DFT results

Compound; Symmetry; Method; Result
Cu3Mn4ThO12; Im-3; HSE06; computed gap of one spin 3.63 eV
CrNiRuRh; Pmmm; r2SCAN; "plasma frequency 4.93 eV; rms Fermi velocity 3.80 ×10⁵ m/s; resistivity times mean free path 8.51 ×10⁻¹⁶ Ω m²; lowest plasma frequency 4.61 eV; highest plasma frequency 5.15 eV; resistivity times mean free path along best axis 7.96 ×10⁻¹⁶ Ω m²"